Computed values

| crystal | space group | theory | result |
|---|---|---|---|
| trigonal Mo2 S2 Se2 Te2 W1 | P3m1, #156 | r²SCAN+rVV10 | ΔE_hull 70 meV per atom; cohesion energy 4.70 eV atom⁻¹; D(EF) 0.04 per eV per atom; γ_bare 0.72 mJ/(mol K²); theoretical density 7.19 g/cm^3; formation energy with SOC -0.577 eV atom⁻¹ |
| cubic Cu3 Hf1 Te4 | P-43m, #215 | r²SCAN+rVV10 | ΔE_hull 50 meV per atom; cohesion energy 4.01 eV atom⁻¹; D(EF) 0.68 per eV per atom; γ_bare 12.72 mJ/(mol K²); theoretical density 7.06 g/cm^3; formation energy with SOC -0.376 eV atom⁻¹ |
| hexagonal Ba5 Mg19 Si12 | P-62m, #189 | r²SCAN | ΔE_hull 0.0 meV per atom; cohesion energy 3.07 eV atom⁻¹; D(EF) 0.03 per eV per atom; γ_bare 2.9 mJ/(mol K²); theoretical density 2.96 g/cm^3 |
| Rh14CuAl | P4/mmm | r²SCAN | ΔE_hull 47 meV per atom; cohesion energy 5.33 eV atom⁻¹; D(EF) 1.27 per eV per atom; γ_bare 47.8 mJ/(mol K²); theoretical density 11.67 g/cm^3 |
| V2W5Mo | Pbam | r²SCAN | ΔE_hull 12 meV per atom; cohesion energy 6.94 eV atom⁻¹; D(EF) 0.38 per eV per atom; γ_bare 7.12 mJ/(mol K²); theoretical density 15.26 g/cm^3; formation energy with SOC -0.075 eV atom⁻¹ |
| Hf2ZrSi | Cmcm | r²SCAN | ΔE_hull 70 meV per atom; cohesion energy 6.31 eV atom⁻¹; D(EF) 0.71 per eV per atom; γ_bare 6.64 mJ/(mol K²); theoretical density 9.75 g/cm^3; formation energy with SOC -0.539 eV atom⁻¹ |
| cubic Mg1 Rh2 Zr1 | Fm-3m, #225 | r²SCAN | ΔE_hull 0.0 meV per atom; cohesion energy 5.42 eV atom⁻¹; D(EF) 0.23 per eV per atom; γ_bare 2.20 mJ/(mol K²); theoretical density 8.27 g/cm^3 |
| tetragonal Mg5 Pb1 Pd1 | P4/mmm, #123 | r²SCAN | ΔE_hull 8 meV per atom; cohesion energy 2.52 eV atom⁻¹; D(EF) 0.25 per eV per atom; γ_bare 4.13 mJ/(mol K²); theoretical density 4.77 g/cm^3; formation energy with SOC -0.307 eV atom⁻¹ |
| cubic Ba4 Bi3 Cu1 O12 | Im-3m, #229 | r²SCAN | ΔE_hull 18 meV per atom; cohesion energy 4.54 eV atom⁻¹; D(EF) 0.13 per eV per atom; γ_bare 6.0 mJ/(mol K²); theoretical density 7.79 g/cm^3; formation energy with SOC -1.817 eV atom⁻¹ |
| tetragonal Rh3 Ru1 Ti4 | P4/mmm, #123 | r²SCAN | ΔE_hull 31 meV per atom; cohesion energy 5.96 eV atom⁻¹; D(EF) 0.94 per eV per atom; γ_bare 17.68 mJ/(mol K²); theoretical density 8.52 g/cm^3 |
| Sr2Pt2In3 | C2/m | r²SCAN | ΔE_hull 52 meV per atom; cohesion energy 3.95 eV atom⁻¹; D(EF) 0.40 per eV per atom; γ_bare 6.51 mJ/(mol K²); theoretical density 8.69 g/cm^3; formation energy with SOC -0.765 eV atom⁻¹ |
| Zr5Al | P4/mmm | r²SCAN | ΔE_hull 95 meV per atom; cohesion energy 5.45 eV atom⁻¹; D(EF) 1.08 per eV per atom; γ_bare 15.30 mJ/(mol K²); theoretical density 6.07 g/cm^3 |
| monoclinic Cr1 P4 | C2/c, #15 | r²SCAN | ΔE_hull 0.0 meV per atom; cohesion energy 3.72 eV atom⁻¹; D(EF) 0.19 per eV per atom; γ_bare 2.20 mJ/(mol K²); theoretical density 3.72 g/cm^3 |
| Zr6MoAu | I4/mmm | r²SCAN | ΔE_hull 89 meV per atom; cohesion energy 5.52 eV atom⁻¹; D(EF) 0.95 per eV per atom; γ_bare 17.92 mJ/(mol K²); theoretical density 8.26 g/cm^3; formation energy with SOC -0.134 eV atom⁻¹ |
| Ti2Pd2InGa | P-6m2 | r²SCAN | ΔE_hull 39 meV per atom; cohesion energy 4.36 eV atom⁻¹; D(EF) 0.56 per eV per atom; γ_bare 7.92 mJ/(mol K²); theoretical density 8.34 g/cm^3 |
| Sc2Ni3IrGe4 | P-4m2 | r²SCAN | ΔE_hull 55 meV per atom; cohesion energy 5.09 eV atom⁻¹; D(EF) 0.42 per eV per atom; γ_bare 9.8 mJ/(mol K²); theoretical density 8.20 g/cm^3; formation energy with SOC -0.626 eV atom⁻¹ |
| Sr6RhBi2 | P21/c | r²SCAN+rVV10 | ΔE_hull 82 meV per atom; cohesion energy 3.14 eV atom⁻¹; D(EF) 0.20 per eV per atom; γ_bare 4.32 mJ/(mol K²); theoretical density 4.88 g/cm^3; formation energy with SOC -0.623 eV atom⁻¹ |
| monoclinic Mn2 Rh1 Se4 | Cm, #8 | r²SCAN | ΔE_hull 67 meV per atom; cohesion energy 3.84 eV atom⁻¹; D(EF) 0.32 per eV per atom; γ_bare 5.39 mJ/(mol K²); theoretical density 6.24 g/cm^3 |
| FePd2Cu2 | C2/m | r²SCAN | ΔE_hull 53 meV per atom; cohesion energy 4.22 eV atom⁻¹; D(EF) 0.42 per eV per atom; γ_bare 5.00 mJ/(mol K²); theoretical density 10.01 g/cm^3 |
| orthorhombic Al4 Ca1 Pd2 Sr1 | Amm2, #38 | r²SCAN | ΔE_hull 12 meV per atom; cohesion energy 3.98 eV atom⁻¹; D(EF) 0.41 per eV per atom; γ_bare 7.76 mJ/(mol K²); theoretical density 4.36 g/cm^3 |
| tetragonal B2 C1 Yb1 | P4₂/mbc, #135 | r²SCAN | ΔE_hull 13 meV per atom; cohesion energy 6.04 eV atom⁻¹; D(EF) 0.40 per eV per atom; γ_bare 3.76 mJ/(mol K²); theoretical density 8.20 g/cm^3; formation energy with SOC -0.551 eV atom⁻¹ |
| orthorhombic Co1 Mg1 Ni14 | Amm2, #38 | r²SCAN | ΔE_hull 68 meV per atom; cohesion energy 4.44 eV atom⁻¹; D(EF) 1.10 per eV per atom; γ_bare 41.6 mJ/(mol K²); theoretical density 8.68 g/cm^3 |
| hexagonal Hf9 Se1 W4 | P6₃/mmc, #194 | r²SCAN | ΔE_hull 6 meV per atom; cohesion energy 6.81 eV atom⁻¹; D(EF) 0.73 per eV per atom; γ_bare 23.9 mJ/(mol K²); theoretical density 14.13 g/cm^3; formation energy with SOC -0.262 eV atom⁻¹ |
| tetragonal In3 La2 | P4/mbm, #127 | r²SCAN | ΔE_hull 32 meV per atom; cohesion energy 3.66 eV atom⁻¹; D(EF) 0.64 per eV per atom; γ_bare 7.50 mJ/(mol K²); theoretical density 6.82 g/cm^3 |